Simulation summary

tetragonal Ga4Si2TeSe (I-4, no. 82) (at 2 GPa) was studied in PBEsol, where its mean atomic volume equals 24 Å^3/atom.
Within r2SCAN, cubic indium zirconium sulfide InZr4S8 (F-43m, no. 216) is found to have a mean atomic volume of 23 Å^3/atom.
tetragonal LaZnAlGaGe (P4mm, no. 99) (m/n superlattice, m = 2, n = 2) was studied in r2SCAN, where its mean atomic volume equals 20 Å^3/atom.
Within HSE06, monoclinic Cr2O(PO4) (C2/c, no. 15) is found to have a mean atomic volume of 11 Å^3/atom.
Within MACE-MPA-0+D3(BJ) (machine-learned potential), C8H26Al2N4 (P-1) (at 3 GPa) is found to have a mean atomic volume of 8 Å^3/atom.
Within SevenNet-l3i5 (machine-learned potential), V2IrNi2Si4 (P3m1) is found to have a mean atomic volume of 14 Å^3/atom.
Within r2SCAN, orthorhombic Mo-Ru compound MoRu (Pmma, no. 51) is found to have a mean atomic volume of 15 Å^3/atom.
Within PET-OMat-S (machine-learned potential), cubic La-Sn compound LaSn2 (Fd-3m, no. 227) is found to have a mean atomic volume of 29 Å^3/atom.